Calculated properties

formula	symmetry	system	method	result
orthorhombic BaFe2O4 (barium monoferrite)	Cmc2_1	-	harmonic phonons (r2SCAN, with PBEsol+U's Born charges)	r2SCAN first phonon gap ω_top/ω_bottom (no gap = 1) 1.09; zero-point energy (r2SCAN) 58.8 meV atom⁻¹; vib. entropy (298 K, r2SCAN) 167.3 J/(mol K); CV(298 K) from r2SCAN harmonic phonons 139.3 J/(mol K)
triclinic Ag2BeSiO4	P1	element: Ag	r2SCAN, harmonic	r2SCAN first phonon gap ω_top/ω_bottom (no gap = 1) 1.19; zero-point energy (r2SCAN) 76.7 meV atom⁻¹; vib. entropy (298 K, r2SCAN) 172.0 J/(mol K); silver phonon band centre ωav (r2SCAN) 85 1/cm; silver mean force constant ⟨F⟩ calculated with r2SCAN 58 N/m; square root of the one-axis MSD of silver atoms at 0 K calculated with the r²SCAN functional 0.0458 Å
tetragonal Ba2Y2Sc6In4O3	I4/mmm	-	r2SCAN+rVV10, harmonic	r2SCAN first phonon gap ω_top/ω_bottom (no gap = 1) 1.03; zero-point energy (r2SCAN) 33.7 meV atom⁻¹; vib. entropy (298 K, r2SCAN) 561 J/(mol K)
hexagonal Hf2CBi	P6_3/mmc	-	r2SCAN, harmonic	r2SCAN first phonon gap ω_top/ω_bottom (no gap = 1) 2.57; zero-point energy (r2SCAN) 40.7 meV atom⁻¹; vib. entropy (298 K, r2SCAN) 130.0 J/(mol K)